When Sc2ZrAl in P4/mmm is calculated with r2SCAN, the formation energy per atom is -0.24 eV/atom.
When Tl3PbCu2F9 in C2/m is calculated with r2SCAN, the convex hull distance ΔE_hull is 40 meV per atom, the cohesive energy E_c is 3.65 eV/atom, the density is 7.62 g/cm^3 and the ΔH_f (incl. SOC) is -1.937 eV/atom.
When amorphous Ni64Si36 is calculated with r2SCAN (remark: a learned potential made the glass; some cells are partly ordered), the ρ (Kubo-Greenwood, 300 K) is 165 uOhm cm.
We ran HSE06 on MgAl10O16 in R3m (uniaxial strain ε = -0.8% along [1-100]) and found that its strain averaged over the two transverse directions is 0.207 %.
We ran r2SCAN + SOC on VCo5 in Cmmm and found that its m_orb(V) for M ∥ b is -0.017 μB and its orbital moment of V for c-axis magnetisation is -0.021 μB.
When the O 1s core level of HfZrO4 in P-4m2 is calculated with HSE06, the electron binding energy with the valence band edge E_v taken as zero is 526.30 eV.
When CoCr2Se4 in C2/m (at T = 600 K) is calculated with r2SCAN, the cubic-to-harmonic force ratio in percent at classical thermal displacements is 25, the Γ_4ph as a percentage of Γ_total for heat-carrying phonons is 17 and the wave-like tunneling share of κ_L in percent is 14.
When Nd2Ni2In in P4/mbm is calculated with r2SCAN, the electric field gradient (EFG) V_zz at nickel nuclei is 5.92 ×10²¹ V/m², the asymmetry parameter of the electric field gradient at Ni is 0.07, the unsigned quadrupole coupling constant (QCC) of Ni is 23.2 MHz, the highest-frequency Ni NQR line is 11.6 MHz, the electric field gradient (EFG) V_zz at indium nuclei is 6.77 ×10²¹ V/m² and the asymmetry parameter of the electric field gradient at In is 0.07.
We ran HSE06 on Cs2HfSeS2 in Cmcm and found that its computed E_g^dir is 2.79 eV, its computed energy gap including spin-orbit interaction is 2.78 eV and its computed smallest same-k valence-to-conduction gap with SOC is 2.78 eV.
When Na2Nb4O11 in R-3c is calculated with r2SCAN, the formation energy per atom is -2.81 eV/atom.
When TaAg8 in I4/mmm is calculated with vdW-DF-cx (remark: doubtful: it includes the strain energy of another functional's geometry), the formation energy per atom is 0.23 eV/atom.
We ran r2SCAN with HSE06 band edges on a Zr/SiGe (001) Schottky contact and found that its E_c − E_F at the interface is 0.31 eV and its E_F − E_v at the interface is 0.73 eV.
We ran r2SCAN on Sr3Ga3TaSi2O14 in P321 and found that its maximum longitudinal piezoelectric coefficient e_33* is 0.39 C/m2, its maximum longitudinal piezoelectric strain coefficient is 4.3 pC/N, its maximum shear piezoelectric response d_shear is 8.7 pC/N, its hydrostatic piezoelectric strain coefficient (magnitude) is 0.0 pC/N, its largest longitudinal piezoelectric voltage constant is 41.2 mV m/N and its maximum thickness-mode electromechanical coupling coefficient k_t² is 1.0 %.
We ran r2SCAN on RbKSeS in P3m1 and found that its electron effective mass m* is 0.41 m_e.
When Cd on Ga's site next to Ge on Ga's site in wurtzite GaN in P63mc is calculated with HSE06 (remark: shallow levels aren't counted), the highest stable q is 1 e and the minimum stable charge is 0 e.
We ran r2SCAN on LaGaTeO6 in P-31c and found that its energy offset between the first and second valence bands is 0.00 eV.
We ran HSE06 on antisite C on the Si sublattice adjacent to a P dopant on a Si site in 3C-SiC in F-43m and found that its E_b (positive means attraction) for Fermi energy at the valence band edge is 0.00 eV, its E_b (positive means attraction) for Fermi energy at mid-gap is 0.00 eV, its E_b (positive means attraction) for Fermi energy at the conduction band edge is 0.00 eV and its E_b (positive means attraction) for neutral pair from neutral constituents is 0.00 eV.
When 155Gd Mössbauer spectroscopy of RbGd2CuSe4 in Cmcm is calculated with r2SCAN+rVV10, the Gd IS (vs. SmPd3 source) is 0.56 mm/s, the quadrupole coupling eQV_zz at the Gd site is 0.76 mm/s, the electric field gradient (EFG) V_zz at gadolinium nuclei is 1.74 ×10²¹ V/m² and the asymmetry parameter of the electric field gradient at Gd is 0.11.
When the (111) LiTl2InF6 surface in Fm-3m is calculated with r2SCAN, the surface IP is 6.58 eV.
Experimentally, InPO4 (orthorhombic, Cmcm) has a band gap of 4.5 eV. We ran r2SCAN on InPO4 in Pnma and found that its computed band gap is 3.74 eV.
When CaNi2Fe(PO4)3 in Imma is calculated with r2SCAN+U, the rms vibrational amplitude of O in the a direction at 298 K is 0.086 angstrom, the root-mean-square displacement of oxygen atoms along b at 298 K is 0.079 angstrom and the rms thermal displacement of O atoms parallel to c at 298 K is 0.080 angstrom.
When K2Pb3(CO3)3F2 in P6_3/mmc is calculated with r2SCAN+rVV10, the max. phonon frequency is 1501 cm⁻¹, the highest long-wavelength LO phonon frequency ω_LO is 1501 cm⁻¹, the first moment of the normalized phonon density of states is 422 cm⁻¹, the Debye temperature from the first moment of the phonon density of states is 809 K, the maximum phonon gap is 329 cm⁻¹ and the E_ZPE is 78.4 meV per atom.
When a Zr dopant on a Sc site (site 2 of 2) in Sc2InAl2N5 in I4mm (sublattice concentration 1/10) is calculated with HSE06, the computed largest energy gap near the Fermi level is 1.113 eV and the computed HOMO-LUMO gap is 0.000 eV.
We ran r2SCAN on Fe3Rh3Ir2 in Pmmm and found that its DOS at E_F with SOC is 0.76 per eV per atom and its atomisation energy per atom including spin-orbit effects is 5.41 eV/atom.